Calculated properties

Compound, Symmetry, Method, Result
WPt9Zn2, P4/mmm, DFT-r2SCAN, unscreened plasma energy of free electrons 3.51 eV; least unscreened plasma energy over polarisations 2.60 eV; plasmonic quality −ε1/ε2 at 633 nm 0.11; sunlight absorbed by an opaque piece 35 %; daylight through a 10 nm film 12 %; width of hyperbolic range 0.00 eV
orthorhombic Ba2Ag5GaAl4 intermetallic, Amm2, DFT-r2SCAN, unscreened plasma energy of free electrons 2.81 eV; least unscreened plasma energy over polarisations 2.70 eV; lowest plasmon 10.42 eV; plasmonic quality −ε1/ε2 at 633 nm 0.10; sunlight absorbed by an opaque piece 42 %; daylight through a 10 nm film 22 %
Zr2Pd3Au, P4mm, DFT-r2SCAN, unscreened plasma energy of free electrons 4.02 eV; least unscreened plasma energy over polarisations 3.46 eV; lowest plasmon 11.29 eV; sunlight absorbed by an opaque piece 52 %; daylight through a 10 nm film 31 %; width of hyperbolic range 0.00 eV
tetragonal LaCu3Zn intermetallic, I4mm, DFT-r2SCAN, unscreened plasma energy of free electrons 4.26 eV; least unscreened plasma energy over polarisations 3.94 eV; lowest plasmon 11.90 eV; plasmonic quality −ε1/ε2 at 633 nm 0.94; sunlight absorbed by an opaque piece 32 %; daylight through a 10 nm film 35 %
tetragonal Ni2PtCu intermetallic, I4/mmm, DFT-r2SCAN, unscreened plasma energy of free electrons 5.48 eV; least unscreened plasma energy over polarisations 5.09 eV; plasmonic quality −ε1/ε2 at 633 nm 0.67; sunlight absorbed by an opaque piece 29 %; daylight through a 10 nm film 22 %; width of hyperbolic range 0.00 eV
monoclinic W2PdPt8 intermetallic, C2/m, DFT-r2SCAN, unscreened plasma energy of free electrons 3.64 eV; least unscreened plasma energy over polarisations 2.82 eV; plasmonic quality −ε1/ε2 at 633 nm 0.35; sunlight absorbed by an opaque piece 30 %; daylight through a 10 nm film 14 %; width of hyperbolic range 0.00 eV
tetragonal Ba2Zn4In3Sn intermetallic, P-4m2, DFT-r2SCAN, unscreened plasma energy of free electrons 4.75 eV; least unscreened plasma energy over polarisations 3.42 eV; lowest plasmon 10.73 eV; plasmonic quality −ε1/ε2 at 633 nm 0.17; sunlight absorbed by an opaque piece 38 %; daylight through a 10 nm film 25 %
monoclinic calcium magnesium silicide (Ca2Mg3Si4), C2/m, DFT-r2SCAN, unscreened plasma energy of free electrons 2.30 eV; least unscreened plasma energy over polarisations 1.24 eV; lowest plasmon 13.86 eV; sunlight absorbed by an opaque piece 54 %; daylight through a 10 nm film 25 %; width of hyperbolic range 0.00 eV
tetragonal Hf2CrRh intermetallic, P4/mmm, DFT-r2SCAN, unscreened plasma energy of free electrons 3.77 eV; least unscreened plasma energy over polarisations 2.79 eV; lowest plasmon 13.22 eV; sunlight absorbed by an opaque piece 43 %; daylight through a 10 nm film 27 %; width of hyperbolic range 0.00 eV
Ba2CuAg, Pmc21, DFT-r2SCAN, unscreened plasma energy of free electrons 2.44 eV; least unscreened plasma energy over polarisations 2.22 eV; lowest plasmon 5.42 eV; plasmonic quality −ε1/ε2 at 633 nm 0.61; sunlight absorbed by an opaque piece 42 %; daylight through a 10 nm film 43 %
orthorhombic Sr6Zn5In intermetallic, Cmmm, DFT-r2SCAN, unscreened plasma energy of free electrons 3.72 eV; least unscreened plasma energy over polarisations 3.56 eV; lowest plasmon 9.48 eV; plasmonic quality −ε1/ε2 at 633 nm 0.63; sunlight absorbed by an opaque piece 32 %; daylight through a 10 nm film 37 %
cubic W3Ga intermetallic, Pm-3n, DFT-r2SCAN, unscreened plasma energy of free electrons 4.84 eV; lowest plasmon 22.25 eV; sunlight absorbed by an opaque piece 42 %; daylight through a 10 nm film 14 %; mean interband ε2 from 800 to 2500 nm 33
ScZrTi, P-3m1, DFT-r2SCAN, unscreened plasma energy of free electrons 2.96 eV; least unscreened plasma energy over polarisations 1.92 eV; lowest plasmon 15.25 eV; plasmonic quality −ε1/ε2 at 633 nm 0.13; sunlight absorbed by an opaque piece 40 %; daylight through a 10 nm film 20 %
orthorhombic lanthanum iridium phosphide (LaIr5P2), Immm, DFT-r2SCAN, unscreened plasma energy of free electrons 3.63 eV; least unscreened plasma energy over polarisations 2.68 eV; lowest plasmon 16.01 eV; sunlight absorbed by an opaque piece 46 %; daylight through a 10 nm film 19 %; width of hyperbolic range 0.00 eV
ZrNb4, C2/m, DFT-r2SCAN, unscreened plasma energy of free electrons 6.13 eV; least unscreened plasma energy over polarisations 5.93 eV; lowest plasmon 10.28 eV; plasmonic quality −ε1/ε2 at 633 nm 0.40; sunlight absorbed by an opaque piece 30 %; daylight through a 10 nm film 26 %
Ba2MgAu3Al4, P-4m2, DFT-r2SCAN, unscreened plasma energy of free electrons 4.01 eV; least unscreened plasma energy over polarisations 2.93 eV; lowest plasmon 11.13 eV; plasmonic quality −ε1/ε2 at 633 nm 0.38; sunlight absorbed by an opaque piece 38 %; daylight through a 10 nm film 31 %